Ba2Cu2S5Th (C2/m) was studied in r2SCAN meta-GGA, where its crystal density equals 5.49 g/cc, its energy above the lowest-energy combination of other phases equals -45 meV per atom and its cohesive energy of the solid equals 5.06 eV atom⁻¹.
Within r2SCAN+rVV10, KScIn2Cl6 (R-3) is found to have an in-plane (ab) electron effective mass of 5.4 m0 and an electron m* (∥ c) of 3.2 m0.
The complex formed by a Cl atom occupying an O lattice site and a Sc atom occupying a Zr lattice site in monoclinic O2Zr was studied in r2SCAN meta-GGA, where its binding energy E_b for Cl(O)• + Sc(Zr)′ -> (Cl(O)–Sc(Zr))× (isolated defects minus complex) equals 0.68 eV and its binding energy E_b for Cl(O)× + Sc(Zr)′ -> (Cl(O)–Sc(Zr))′ (isolated defects minus complex) equals 0.54 eV.
LaSi2SrZn2 (P-3m1) was studied in HSE06 hybrid DFT, where its electronic density of states near the Fermi level (within about 0.2 eV) equals 0.328 states/eV per atom.
AuHfZr2 (P4/mmm) was studied in r2SCAN meta-GGA, where its bulk modulus equals 119 GPa.
BaAuPuTe3 (Cmcm) was studied in r2SCAN+rVV10, where its average Bader charge of Ba equals 1.41 e, its average Bader charge of Au equals -0.42 e, its average Bader charge of Pu equals 1.58 e and its average Bader charge of Te equals -0.86 e.
Within MS1, a neutral Ni vacancy in Ga3NiRh2 (P4/mmm) (24-atom cell) is found to have an electronic density of states near the Fermi level (within about 0.4 eV) of 0.397 states/eV per atom.
Cu2S3Sn (Cc) was studied in HSE06 hybrid DFT, where its calculated min. direct gap equals 0.562 eV.
Within r2SCAN meta-GGA, C3Ti2V2 (C2/m) is found to have an absorptive part ε_2 of the interband dielectric function averaged from 800 to 2500 nm of 33.
Within r2SCAN + SOC, holes in the valence band of Cd2HgMgS4 (I-42m) is found to have a peak thermoelectric power factor per relaxation time at room temperature of 18 ×10¹⁰ W/(m K² s), a peak thermoelectric power factor per relaxation time at 600 K of 48 ×10¹⁰ W/(m K² s) and a peak thermoelectric power factor per relaxation time at 900 K of 74 ×10¹⁰ W/(m K² s).
Within r2SCAN + SOC, electron carriers in orthorhombic LaS2 (remark: The undoped crystal's own electrons and holes change the coefficient by 10 μV/K or more up to 10¹⁸ per cm³ at 900 K, and the second set's often at heavier doping and lower temperature too. Those values hang on the gap, and on giving electrons and holes the same relaxation time. r2SCAN usually makes a gap too narrow. HSE06 gives these bands a gap of 1.30 eV) is found to have a thermoelectric power (TEP) at room temperature with doping of 1e+18 per cubic centimetre of -390 μV/K, a thermoelectric power (TEP) at room temperature with doping of 1e+19 per cubic centimetre of -201 μV/K and a thermoelectric power (TEP) at room temperature with doping of 1e+20 per cubic centimetre of -60 μV/K.
Within GGA-PBEsol, Ba2CoCu2O2Se2 (I4/mmm) is found to have a cell length a of 3.930 angstrom, a cell parameter along the c axis of 20.42 angstrom, a crystal density of 6.851 g/cc and a mean distance to the closest neighbouring atom of 2.349 angstrom.
Within GGA-PBEsol, Ba2CaH6 (Fm-3m) is found to have a C44 of 15.21 GPa, a Poisson's ratio (Voigt–Reuss–Hill average) of 0.213, an isotropic aggregate V_P of 3.760 km s⁻¹, a polycrystalline shear wave velocity of 2.271 km s⁻¹ and a Debye temperature from elastic constants of 296.2 K.
Within HSE06 hybrid DFT, the (110) surface of Ca2Ti3O8 (C2/m) (ending in O over O and CaTi, from the bulk band edges) is found to have a conduction band minimum below the vacuum level of 2.73 eV.
Within HSE06 + SOC, electrons in GeF2 (Pnma) is found to have a thermoelectric power (TEP) at room temperature with doping of 1e+18 per cubic centimetre of -551 μV/K, a thermoelectric power (TEP) at room temperature with doping of 1e+19 per cubic centimetre of -354 μV/K, a thermoelectric power (TEP) at room temperature with doping of 1e+20 per cubic centimetre of -169 μV/K and a thermoelectric power (TEP) at room temperature with doping of 1e+21 per cubic centimetre of -46 μV/K.
Electron carriers in GeMgP2 (P-4m2) was studied in r2SCAN + SOC (remark: The undoped crystal's own electrons and holes change the coefficient by 10 μV/K or more up to 10¹⁸ per cm³ at 600 K and up to 10¹⁹ at 900 K, and the second set's often at heavier doping and lower temperature too. Those values hang on the gap, and on giving electrons and holes the same relaxation time. r2SCAN usually makes a gap too narrow. HSE06 gives these bands a gap of 1.01 eV), where its thermoelectric power (TEP) at 600 K with doping of 1e+18 per cubic centimetre equals -411 μV/K, its thermoelectric power (TEP) at 600 K with doping of 1e+19 per cubic centimetre equals -284 μV/K and its thermoelectric power (TEP) at 600 K with doping of 1e+20 per cubic centimetre equals -120 μV/K.
Within r2SCAN+U, CrDyO6Te (P-31c) is found to have a bulk modulus of 166 GPa.
Within r2SCAN meta-GGA, AgAl3Au4La2 (P-4m2) is found to have a mean Bader basin volume V_Bader of La of 22.6 Å³, a mean Bader basin volume V_Bader of Ag of 19.5 Å³, a mean Bader basin volume V_Bader of Au of 29.9 Å³ and a mean Bader basin volume V_Bader of Al of 9.7 Å³.
Within DFT-LDA, CdSnO3 (R3c) is found to have a direction-averaged hole mass m_h (harmonic mean) of 2.299 m0.
rhombohedral NiCl2(0001) with a hexagonal InN(10-10) overlayer was studied in r2SCAN+rVV10, where its work of interfacial separation equals 0.40 J/m2, its minimum interfacial distance equals 3.05 angstrom and its potential step due to the interface dipole equals 0.10 eV.
Within r2SCAN meta-GGA, MoPt6Ta (Pmm2) is found to have an elastic modulus c44 of 120 GPa, an elastic modulus c55 of 89.5 GPa and an elastic modulus c66 of 61.7 GPa.
Within r2SCAN meta-GGA, Sr8Rh3Ag2 (Cmmm) is found to have a Rh 4d orbital occupancy per atom of 9.1, an occupied Rh 4d band centre relative to E_F of -1.38 eV, an Ag 4d orbital occupancy per atom of 9.9 and an occupied Ag 4d band centre relative to E_F of -5.06 eV.
Within r2SCAN meta-GGA, Ag2Al3Zn4 (C2/m) (remark: metallic, and in good metals electrons carry most of the heat) is found to have a Pugh's ratio B/G of 3.22, a longitudinal elastic wave velocity (v_l) of 4.41 km s⁻¹, a v_t of 2.07 km s⁻¹, an average sound speed v_avg of 2.33 km s⁻¹, a Debye characteristic temperature of 276 K and a κ_ph,min of 0.76 W/m·K.
Within r2SCAN + SOC, CCo6Ti2 (Fm-3m) is found to have a magnetization due to electron spin of 0.25 T.